Calculated properties

r²SCAN run on Cs2 Mo3 O12 Th1 [Pnnm] finished: electron mass (along a) = 4.5 m_e, electron mass (along b) = 36 m_e
r²SCAN run on Mo1 Ru3 [Pmmn] finished: plasma frequency = 4.12 eV, rms Fermi velocity = 3.31 ×10⁵ m/s, resistivity times mean free path = 10.5 ×10⁻¹⁶ Ω m², lowest plasma frequency = 3.75 eV, highest plasma frequency = 4.37 eV, resistivity times mean free path along best axis = 9.64 ×10⁻¹⁶ Ω m²
r2SCAN+rVV10 run on PtRhTe6 [R-3] finished: states at the Fermi level = 0.42 per eV per atom
r²SCAN run on Ge1 Ni1 Sc1 [Pnma] finished: electron phonon coupling lambda = 0.37, three lowest branches share of lambda = 22 %, superconducting temperature = 0.15 K, superconducting temperature anisotropic = 0.17 K, superconducting temperature by McMillan's formula = 0.18 K, superconducting temperature by Allen and Dynes formula = 0.18 K
r²SCAN run on Ge3 Pd2 Y2 [Cmcm] finished: mean interband ε2 from 800 to 2500 nm = 23
mBEEF run on HgCoS2 [R-3m] finished: density of states within about 0.2 eV of the Fermi level = 0.551 states/eV per atom, mean Fermi velocity = 4.082 10⁵ m/s
MS1 run on C6 Co1 Cu3 N6 [P-31m] finished: theoretical band gap = 2.84 eV
r²SCAN run on Al9 Ba1 Pt2 [I41/amd] finished: reflectance (450 nm) = 62 %, reflectance (550 nm) = 61 %, reflectance (633 nm) = 63 %, reflectance (650 nm) = 64 %
r2SCAN+U run on Cl8 Hg1 Mn4 [C2/m] finished: hole mass (along b) = 0.47 m_e
PBEsol+SOC run on Al5 Ir1 Y1 [P4/mmm] finished: plasma energy = 4.6 eV, root mean square Fermi speed = 0.75 ×10⁶ m/s, coupling weighted logarithmic mean phonon energy = 21 meV, coupling weighted root mean square phonon energy = 25 meV, lambda times mean square phonon energy = 160 meV², phonon energy below which half of lambda lies = 21 meV
GGA-PBEsol run on LiGaSeS [I212121], +1.5% biaxial strain in the (001) plane finished: volume = 21.5 Å³/atom
r2SCAN with HSE06 band edges run on Zr5Ge3 contact on AlN(0001) (remark: this method failed its lab check) finished: electron barrier = 1.91 eV, hole barrier = 3.70 eV
r²SCAN run on Ga7 Ge2 [C2/m] finished: volume = 20.1 Å³/atom
r²SCAN run on Y3ScAs4 [Cmmm] finished: interband ε2 (0.5 eV) = 1.5, interband ε2 (0.75 eV) = 0.26, interband ε2 (1 eV) = 4.2, interband ε2 (1.25 eV) = 12, interband ε2 (1.5 eV) = 14, interband ε2 (2 eV) = 11
r²SCAN run on FePt2Sn4 [R-3m] finished: energy of formation = -0.33 eV/atom
r2SCAN+SOC run on AgHg2InSe4 [Cm] (remark: The undoped crystal's own electrons and holes change the coefficient by 10 μV/K or more up to 10¹⁹ per cm³ at 300 K, up to 10²⁰ at 600 K and up to 10²⁰ at 900 K, and the second set's often at heavier doping and lower temperature too. Those values, of which some even have their sign reversed, hang on the gap, and on giving electrons and holes the same relaxation time. r2SCAN usually makes a gap too narrow. HSE06 gives these bands a gap of 0.23 eV) finished: undoped Seebeck coefficient (third, 300 K) = -81 μV/K, undoped Seebeck coefficient (third, 600 K) = -95 μV/K, undoped Seebeck coefficient (third, 900 K) = -102 μV/K
r²SCAN run on Be1 Ga2 S4 [I-42m] finished: energy above hull = 0.0 meV/atom, cohesive energy = 3.99 eV/atom, density = 3.40 g/cm³
r2SCAN with HSE06 band edges run on orthorhombic barium orthosilicate [Pnma], Al substituting for Si (remark: further charges may be stable) finished: zero phonon line (electron capture at charge 0) = 5.31 eV, relaxation energy (electron capture at charge 0) = 0.90 eV, mean phonon energy (electron capture at charge 0) = 45 meV, lower bound on the Huang Rhys factor (electron capture at charge 0) = 19.9, classical barrier to nonradiative capture (electron capture at charge 0) = 5.41 eV, emission peak if radiative (electron capture at charge 0) = 4.41 eV
r2SCAN+rVV10 run on film of AlP(100) on GaP(100), lattice match 2 finished: shortest distance across = 2.35 Å, interface dipole = -0.01 eV
r2SCAN+D3(BJ) run on F2 Hf1 O6 P2 [P-3m1] finished: volume = 13.2 Å³/atom
r²SCAN run on Al2CO (aluminum monoxycarbide) [R-3m] finished: rms displacement along one axis (C, 0 K) = 5.0 pm, rms displacement along one axis (C, 300 K) = 6.0 pm, rms displacement along one axis (O, 0 K) = 5.2 pm, rms displacement along one axis (O, 300 K) = 6.6 pm, rms displacement along one axis (Al, 0 K) = 4.4 pm, rms displacement along one axis (Al, 300 K) = 6.0 pm
r2SCAN+U run on Ac2 Fe1 Mg1 O6 [C2/m] finished: field gradient Vzz (Mg) = -1.36 ×10²¹ V/m², field gradient's asymmetry (Mg) = 0.13, quadrupole coupling size (Mg) = 6.53 MHz, highest NQR line (Mg) = 1.95 MHz, field gradient Vzz (Fe) = -0.67 ×10²¹ V/m², field gradient's asymmetry (Fe) = 0.47
r²SCAN run on Pt9In2Sn [P4/mmm] finished: colour CIELAB (L*) = 85, colour CIELAB (a*) = -5, colour CIELAB (b*) = 5, colour CIELAB (C*) = 7
r²SCAN run on Co2 Fe7 [P-3m1], (01-11) surface plane finished: surface energy = 2.78 J/m2